Computed values

r²SCAN gives Y3BiO6 (Cmc21) a spontaneous polarization of 36.9 μC/cm², an upper limit of the energy barrier to polarisation reversal of 109 meV/atom, an upper bound on the polar well depth of 109 meV/atom, an ideal polarisation reversal field (upper limit) of 71.8 MV/cm and an energy difference ΔE (non-polar reference minus polar structure) of 109 meV/atom.
r²SCAN gives InGa2N3 (Cmc21) a spontaneous polarization of 121 μC/cm², an upper limit of the energy barrier to polarisation reversal of 219 meV/atom, an upper bound on the polar well depth of 219 meV/atom, an ideal polarisation reversal field (upper limit) of 37.5 MV/cm and an energy difference ΔE (non-polar reference minus polar structure) of 219 meV/atom.